Q: What does r2SCAN give for Cr2B (Fddd)?
A: The cell volume is 452.6 Å³ and the number of atoms in the cell is 48.

Q: What does PBEsol give for CoPd2PtTe6 (R-3, rhombohedral)?
A: The unit-cell volume (hexagonal axes, 30 atoms) is 669.3 Å³ and the volume per atom is 22.31 Å³.